{"compound": "YRuO4", "space_group": "P21/c", "method": "DFT-r2SCAN", "total magnetic moment per atom [Bohr magnetons per atom]": 0.00}
{"compound": "GaGeP", "space_group": "P3m1", "method": "DFT-r2SCAN", "volume [Å³ per atom]": 21.1}
{"compound": "CrVO5", "space_group": "P4/n", "method": "r2SCAN+U", "shear modulus [GPa]": 37, "Young modulus [GPa]": 84}
{"compound": "Au6GaGe2", "space_group": "C2/m", "method": "DFT-r2SCAN", "mean Bader effective charge QB of Au [e]": -0.28, "mean Bader effective charge QB of Ga [e]": 0.71, "mean Bader effective charge QB of Ge [e]": 0.49}
{"compound": "MnSb2O6", "space_group": "P-31m", "method": "DFT-HSE06", "E_f [eV per atom]": -1.54}
{"compound": "ordered RbSr0.5Ca0.5As0.5P0.5", "space_group": "Pm", "method": "DFT-PBEsol", "volume [Å³ per atom]": 35.2}
{"compound": "Rb2InRhO4", "space_group": "P-3m1", "method": "DFT-HSE06", "calculated energy gap [eV]": 3.11}
{"compound": "Cs2CdSnSe4", "space_group": "I-42m", "method": "r2SCAN+SOC", "energy separation of the spin-split valence bands [meV]": 0.00, "CB spin splitting [meV]": 0.00}
{"compound": "Sc8PSe3S3", "space_group": "R-3m", "method": "DFT-r2SCAN", "real part of the dielectric constant at a wavelength of 633 nm": -4.5, "ε2 at 633 nm": 8.6}
{"compound": "LaScNi2Sn2", "space_group": "P-3m1", "method": "DFT-r2SCAN", "EFG tensor eigenvalue Vzz for La [×10²¹ V/m²]": -4.86, "EFG asymmetry parameter η at the La site": 0.00, "La NQCC (absolute value) [MHz]": 24.2, "highest La NQR frequency [MHz]": 5.19, "EFG tensor eigenvalue Vzz for Sc [×10²¹ V/m²]": 1.50, "EFG asymmetry parameter η at the Sc site": 0.00}
{"compound": "GaGe2Si", "space_group": "I-42d", "method": "DFT-r2SCAN", "volume [Å³ per atom]": 22.2}
{"compound": "Bi3MnO6", "space_group": "Cmc21", "method": "r2SCAN+U", "calculated energy gap [eV]": 0.93}
{"compound": "Rb3BiSc2Se6", "space_group": "C2/m", "method": "r2SCAN shifted to the HSE06 gap+SOC", "refractive index at 589 nm normal to the ab plane": 2.57, "RI at 589 nm (along b)": 2.95, "refractive index na at 589 nm": 2.97}
{"compound": "ML PtSe2 supported on As(01-12)", "method": "r2SCAN+rVV10", "unrelaxed work of separation W_sep [J/m²]": 0.362, "vertical separation dz at the interface [Å]": 3.25, "contact work function [eV]": 4.59, "VL shift on addition of the two-dimensional layer [eV]": 0.0643}
{"compound": "CrGe2F6", "space_group": "C2/c", "method": "r2SCAN+U+rVV10", "remark": "elastically unstable", "elastic stiffness constant C46 [GPa]": -4.0}
{"compound": "Ti3Ga(1 0 0) surface", "space_group": "Pmmn", "system": "film 6.9 angstroms in thickness", "method": "r2SCAN+rVV10", "E_surf [J/m²]": 2.27}